Calculated properties

With r2SCAN, we obtain for Y₄InSe₃ (I4/mmm) a ρ(300 K) for 8 nm × 8 nm wire (r2SCAN, SOC-corrected where applicable) of 63.0 μΩ·cm, a τ_Drude (300 K, r2SCAN, SOC-corrected where applicable) of 16.3 fs, a ρ_ph(77 K) from Ziman's formula (r2SCAN, with any SOC correction) of 5.05 μΩ·cm, a Drude plasma frequency from r2SCAN, SOC-corrected where applicable of 3.14 eV, a (1/ρ)(dρ/dT) of the phonon-limited resistivity at 300 K in r2SCAN with any SOC correction of 0.356 % per K and a ratio of the resistivity along the least conductive direction to that along the most conductive of 1.07.
With r2SCAN, we obtain for Sc₂GeS (R-3m) a ρ(300 K) for 8 nm × 8 nm wire (r2SCAN, SOC-corrected where applicable) of 61.1 μΩ·cm, a τ_Drude (300 K, r2SCAN, SOC-corrected where applicable) of 23.2 fs, a ρ_ph(77 K) from Ziman's formula (r2SCAN, with any SOC correction) of 2.65 μΩ·cm, a Drude plasma frequency from r2SCAN, SOC-corrected where applicable of 2.86 eV, a (1/ρ)(dρ/dT) of the phonon-limited resistivity at 300 K in r2SCAN with any SOC correction of 0.390 % per K and a ratio of worst-direction to best-direction resistivity in r2SCAN, after any SOC correction of 1.21.